First-principles data

Q: What does r2SCAN give for ZrFe₄Si₂ (space group Pnnm)?
A: The cell volume V is 188.0 Å³, the number of formula units Z is 2 and the volume per atom is 13.43 Å³.

Q: What does r2SCAN give for Zr₂V₂C₃ (space group C2/m)?
A: The unit-cell volume (Z = 2) is 174.2 Å³.

Task: estimate the EAM (force field) result for γ-TiCu (space group P4/nmm).
Answer: volume of the conventional unit cell 59.39 Å³, number of atoms in the cell 4 and volume per atom 14.85 Å³

Q: What does r2SCAN give for ZnGeF₆ (space group Fm3̄m)?
A: The conventional cell volume (Z = 4) is 442.6 Å³.

Q: What does BEEF-vdW give for BiSbO₄ (space group P1)?
A: The cell volume (12 atoms) is 171.5 Å³.

Task: estimate the r2SCANh result for Ba24Mo7PoO48 (space group P-1).
Answer: cell volume V (80 atoms) 1354 Å³

Q: What does PET-MAD-S 1.6 (machine-learned potential) give for Ti2ZrC3 (space group P-3m1)?
A: The conventional cell volume (Z = 1) is 67.29 Å³.

Q: What does PBE give for Zn₂Ge₂AsP₃ (space group C2)?
A: The unit cell volume (16 atoms) is 339.1 Å³ and the volume per atom is 21.19 Å³.

Task: estimate the WC result for WRuNi2 (space group I-4m2).
Answer: unit cell volume 100.1 Å³ and number of formula units Z 2

Q: What does MACE-MPA-0 (machine-learned potential) give for HfZrTi2O8 (space group P-4m2)?
A: The cell volume V is 130.7 Å³, the number of formula units Z is 1 and the volume per atom is 10.90 Å³.

Task: estimate the r2SCANh result for TiSn₁₅S₃₂ (space group R3̄m).
Answer: unit cell volume (hexagonal axes, 144 atoms) 3358 Å³

Task: estimate the PBEsol result for Na₂MgH₄ (space group I4/mmm).
Answer: unit cell volume (14 atoms) 171.9 Å³